At the r²SCAN+rVV10 level, a hexagonal Co(0001)/hexagonal La(0001) stack shows a work of separation of 3.04 J/m², a shortest distance across of 2.59 Å and a contact potential of 1.71 eV.